Pb5 S4 Se1 (space group #139) | r2SCAN+rVV10 | electrons per atom (filled shells, Pb 6s) 1.9 | band centre from the valence band top (filled shells, Pb 6s) -7.53 eV | electrons per atom (filled shells, Pb 6p) 1.5 | electrons per atom (filled shells, Se 4p) 4.6 | band centre from the valence band top (filled shells, Se 4p) -2.69 eV | electrons per atom (filled shells, S 3p) 4.7
Fe1 La1 Si1 (space group #62) | r2SCAN | electrons per atom (filled shells, Si 3p) 3.0 | band centre from the Fermi level (filled shells, Si 3p) -2.63 eV
Au1 Ga1 O2 (space group #194) | r2SCAN | electrons per atom (filled shells, Au 5d) 9.5 | band centre from the valence band top (filled shells, Au 5d) -3.45 eV | electrons per atom (filled shells, Ga 4s) 0.5 | band centre from the valence band top (filled shells, Ga 4s) -7.96 eV | electrons per atom (filled shells, Ga 4p) 0.7 | band centre from the valence band top (filled shells, Ga 4p) -5.97 eV
LaEu2SnN (space group P4/mmm) | r2SCAN+rVV10 | electrons per atom (filled shells, La 5d) 1.8 | band centre from the Fermi level (filled shells, La 5d) -2.05 eV | electrons per atom (filled shells, La 4f) 0.2 | band centre from the Fermi level (filled shells, La 4f) -1.78 eV | electrons per atom (filled shells, Eu 5d) 1.4 | band centre from the Fermi level (filled shells, Eu 5d) -2.13 eV
Cu1 Ga4 Ir3 (space group #139) | r2SCAN | electrons per atom (filled shells, Ga 4p) 2.2 | band centre from the Fermi level (filled shells, Ga 4p) -5.16 eV
Ag2 Cl6 Sn1 Zn1 (space group #146) | r2SCAN | electrons per atom (filled shells, Sn 5p) 1.3 | electrons per atom (filled shells, Cl 3p) 5.6 | band centre from the valence band top (filled shells, Cl 3p) -2.87 eV
C4H3KN2O2S (space group P2/c) | r2SCAN+rVV10 | electrons per atom (filled shells, N 2p) 3.7 | band centre from the valence band top (filled shells, N 2p) -6.67 eV | electrons per atom (filled shells, H 1s) 0.6 | band centre from the valence band top (filled shells, H 1s) -7.52 eV | electrons per atom (filled shells, S 3p) 4.4 | band centre from the valence band top (filled shells, S 3p) -1.49 eV
CaBrCl (space group P3m1) | r2SCAN+rVV10 | electrons per atom (filled shells, Br 4p) 5.7 | band centre from the valence band top (filled shells, Br 4p) -0.88 eV | electrons per atom (filled shells, Cl 3p) 5.8 | band centre from the valence band top (filled shells, Cl 3p) -1.75 eV